First-principles data

antiperovskite AuCa3N by r²SCAN+rVV10 → unit cell volume 109.5 Å³, number of formula units Z 1, volume per atom 21.91 Å³
hexagonal BaHCl (P6_3/mmc) by r2SCAN → unit cell volume 141.3 Å³, number of atoms in the cell 6
Ba2SrAlO (P4/mmm) by LDA → unit cell volume (Z = 1) 144.0 Å³
monoclinic In2Ca2SrN4 (C2/m) by r2SCAN → unit cell volume 307.1 Å³, number of atoms in the cell 18